DFT results

Compound; Symmetry; Functional; Result
Hg2Sn2SeTe3; C2/m; MACE-MPA-0 (machine-learned potential); "cell volume 475.2 Å³; number of formula units Z 2"
Au₂OsZrHf; I4mm, tetragonal; r2SCAN meta-GGA; "unit cell volume (Z = 2) 180.0 Å³; volume per atom 18.00 Å³"
La2Rh3Bi2; I213; r2SCAN+rVV10; "cell volume (Z = 4) 677.9 Å³; volume per atom 24.21 Å³"
GaBa₂Te₄; P2₁/m, monoclinic; r2SCAN+rVV10; "cell volume V 508.8 Å³; number of formula units Z 2"
Rb4HfS4; I-42m; r2SCAN meta-GGA; "unit-cell volume 809.0 Å³; number of atoms in the cell 18"
Ga₄CdZnO₈; F-43m, cubic; MACE-MPA-0 (machine-learned potential); "unit cell volume 635.9 Å³; number of formula units Z 4"
Tl₈Tb; I4/mmm, tetragonal; r2SCAN meta-GGA; volume of the unit cell (Z = 2) 515.2 Å³
FeSi-type RuSi; P213; DFT (PBEsol); volume of the conventional unit cell (8 atoms) 103.1 Å³